Cd4 S1 Te3 (Cm, monoclinic) by PET-OMAD-S (machine-learned potential) => volume of the conventional unit cell (16 atoms) 506.9 Å³
In2GaBN4 (P3m1) by PET-MAD-S 1.6 (machine-learned potential) => unit-cell volume 193.9 Å³, number of atoms in the cell 16
Nb4 Rh1 (I4/m, tetragonal) by HISS => volume of the unit cell (Z = 2) 168.7 Å³, volume per atom 16.87 Å³
Al1 Cu1 Pt2 (I4/mmm, tetragonal) by HISS => conventional cell volume 109.3 Å³, number of atoms in the cell 8